GGA-PBEsol predicts that MgZn2SeTe2 (P3m1, no. 156) has a ΔEf of -0.59 eV atom⁻¹.

r²SCAN gives Be2Ge2As3P (C2, no. 5) a high-frequency dielectric constant of 10.7, an ε_ionic of 1.10, an index of refraction of 3.28, a linear birefringence of 0.062, a below-gap reflectance of 0.284 and an electronic polarizability αe of 28.0 Å³ per formula unit.

r²SCAN gives Ag2Al2SeS3 (C2, no. 5) a stiffness matrix element C46 of -4.8 GPa.

r²SCAN gives Ca2Rh2AsP (Pmc2_1, no. 26) a stiffness matrix element C11 of 108 GPa, a stiffness matrix element C12 of 54.2 GPa, a stiffness matrix element C13 of 46.0 GPa, a stiffness matrix element C22 of 194 GPa, a stiffness matrix element C23 of 89.8 GPa and a stiffness matrix element C33 of 188 GPa.